Calculated properties

tetragonal SnAu₂Mg₇ (space group I4/mmm) | r²SCAN | states at the Fermi level per eV per atom of its element (Au 5d): 0.027 | states at the Fermi level per eV per atom of its element (Sn 5s): 0.046 | states at the Fermi level per eV per atom of its element (Sn 5p): 0.38
monoclinic GaSr₆N (space group C2/m) | r2SCAN+rVV10 | resistivity times mean free path along worst axis: 61.9 ×10⁻¹⁶ Ω m² | spin polarisation of current: -9 %
monoclinic SrSnP₂O₈ (space group C2/c), holes | r2SCAN + SOC | Seebeck coefficient at 900 K (doping 1e+18 per cm³): 782 μV/K | Seebeck coefficient at 900 K (doping 1e+19 per cm³): 584 μV/K | Seebeck coefficient at 900 K (doping 1e+20 per cm³): 386 μV/K | Seebeck coefficient at 900 K (doping 1e+21 per cm³): 196 μV/K
orthorhombic Cr₂Cu₂O₇ (space group Fdd2) | r2SCAN+U | energy of formation: -1.40 eV/atom
orthorhombic Zn₃Au₄Cu₄ (space group Immm) | r²SCAN | unscreened plasma energy of free electrons: 7.96 eV | least unscreened plasma energy over polarisations: 7.41 eV | plasmonic quality −ε1/ε2 at 633 nm: 2.9 | sunlight absorbed by an opaque piece: 18 % | daylight through a 10 nm film: 46 % | width of hyperbolic range: 0.00 eV
monoclinic Ga₆Y₁₇GdO₃₆(111̄) (space group Cm) | r²SCAN | surface energy: 0.93 J/m2
monoclinic GaIn₂Mg₈ (space group C2/m) | r²SCAN | interband ε2 (0.5 eV): 128 | interband ε2 (0.75 eV): 87 | interband ε2 (1 eV): 65 | interband ε2 (1.25 eV): 49 | interband ε2 (1.5 eV): 35 | interband ε2 (2 eV): 16
tetragonal ZnMgSi₂P₄ (space group I4̄) | r²SCAN | largest Pockels coefficient: 2.79 pm/V | largest n3r: 70.7 pm/V | largest n3r over the permittivity along the field: 6.59 pm/V
cubic BaO(100)/trigonal AgScSe₂(101̄2) stack | r2SCAN+rVV10 | work of separation: 0.88 J/m² | shortest distance across: 1.88 Å | interface dipole: -2.38 eV
monoclinic AlScN₂ (space group C2/m) | GGA-PBEsol | calculated smallest direct gap: 2.459 eV
monoclinic RhPtTe₄ (space group P2/m) | r2SCAN+rVV10 | bulk modulus: 60 GPa
orthorhombic Zn₄AuRh (space group Immm) | r²SCAN | interband ε2 (3 eV): 13 | interband ε2 (5 eV): 8.9
monoclinic PaHg₂Tl₂I₆ (space group C2/m) | r2SCAN+rVV10 | mean Bader basin volume (Tl): 34.2 Å³ | mean Bader basin volume (Hg): 42.5 Å³ | mean Bader basin volume (Pa): 22.5 Å³ | mean Bader basin volume (I): 48.0 Å³
Y2O2ClBr (space group P4mm), on the lattice of La2O2ClBr | GGA-PBEsol | lowest optical phonon at the zone centre (negative if imaginary): 16.58 cm⁻¹ | mean electronic relative permittivity: 4.372 | long-wavelength refractive index (mean over directions): 2.091 | birefringence (extraordinary less ordinary index): -0.100
tetragonal ZnPtAgHf (space group I4̄m2) | GGA-PBEsol | lowest optical phonon at the zone centre (negative if imaginary): 90.56 cm⁻¹
Na2Li2SnO4 (space group C2/m), +1.5% uniaxial strain along [100] | r²SCAN | volume: 11.9 Å³/atom